crystal & symmetry & functional & result \\
\hline
Ti$_5$Se$_2$S$_2$ & C2/m, no. 12 & GGA-PBEsol & conventional cell volume (Z = 2) 299.1 Å³ \\
PdGaSnIrTe2 & P21/c & r²SCAN+rVV10 & volume of the conventional unit cell 521.0 Å³; number of formula units Z 4 \\
Ca$_3$PBi & Pmm2, no. 25 & SevenNet-l3i5 (machine-learned potential) & unit-cell volume 174.9 Å³; number of atoms in the cell 5 \\
hcp scandium & P6$_3$/mmc, no. 194 & PET-OMat-S (machine-learned potential) & unit cell volume 49.34 Å³; number of atoms in the cell 2 \\